Compound; Space group; System; experiment; Method; Result
Li3 Mn1 Sb2; No. 122; double counting: fixed, kelvin: 600; -; PBEsol+DMFT at 600 K with a fixed double counting, paramagnetic; "paramagnet's gap by DMFT 0.0 eV; paramagnet's largest lasting local moment along one axis by DMFT 3.9 μB; largest instantaneous local moment along one axis by DMFT 4.04 μB"
Mn1 O6 Ta2; No. 136; double counting: following, kelvin: 600; -; PBEsol+DMFT at 600 K, paramagnetic; "paramagnet's gap by DMFT 2.8 eV; paramagnet's largest lasting local moment along one axis by DMFT 4.8 μB; largest instantaneous local moment along one axis by DMFT 4.83 μB"
CoMoCl5; C2/m; double counting: following, kelvin: 600; -; PBEsol+DMFT at 600 K, paramagnetic; "paramagnet's gap by DMFT 1.8 eV; paramagnet's largest lasting local moment along one axis by DMFT 2.9 μB; largest instantaneous local moment along one axis by DMFT 3.02 μB"
Se4 Ti2 Zn1; No. 227; double counting: fixed, kelvin: 600; -; PBEsol+DMFT at 600 K with a fixed double counting, paramagnetic; "paramagnet's gap by DMFT 0.0 eV; mass enhancement by DMFT 1.8; electronic heat capacity coefficient γ by DMFT, per formula unit 36.2 mJ/(mol K²); paramagnet's largest lasting local moment along one axis by DMFT 0.6 μB; largest instantaneous local moment along one axis by DMFT 1.58 μB"
As2 C1 Li3 Mn2; No. 12; double counting: following, kelvin: 600; -; PBEsol+DMFT at 600 K, paramagnetic; "paramagnet's gap by DMFT 0.9 eV; paramagnet's largest lasting local moment along one axis by DMFT 4.6 μB; largest instantaneous local moment along one axis by DMFT 4.66 μB"
La1 Mn1 O4 Tl1; No. 129; double counting: following, kelvin: 600; -; PBEsol+DMFT at 600 K, paramagnetic; "paramagnet's gap by DMFT 0.9 eV; paramagnet's largest lasting local moment along one axis by DMFT 2.9 μB; largest instantaneous local moment along one axis by DMFT 3.14 μB"
Al1 Fe1 Mn2; No. 99; double counting: fixed, kelvin: 600; -; PBEsol+DMFT at 600 K with a fixed double counting, paramagnetic; "paramagnet's gap by DMFT 0.0 eV; paramagnet's largest lasting local moment along one axis by DMFT 3.1 μB; largest instantaneous local moment along one axis by DMFT 3.39 μB"
B1 Ni2; No. 140; -; band gap = 0 eV (metallic, no gap); PBEsol+DMFT at 600 K with a fixed double counting, paramagnetic; "paramagnet's gap by DMFT 0.0 eV; mass enhancement by DMFT 1.4; electronic heat capacity coefficient γ by DMFT, per formula unit 5.6 mJ/(mol K²); largest instantaneous local moment along one axis by DMFT 1.04 μB; paramagnet's largest lasting local moment along one axis by DMFT 0.1 μB"